DFT results

CoNiCu4 (010) in Cm, 3.7 Å thick layer | HSE06 | net spin moment 0.5 μB/atom
beta-Ga2O3 in C2/m, Be on Ga's site next to Ti on Ga's site | HSE06 | total magnetic moment in charge state +1 1 μB | total magnetic moment in charge state 0 0 μB | total magnetic moment in charge state -1 1 μB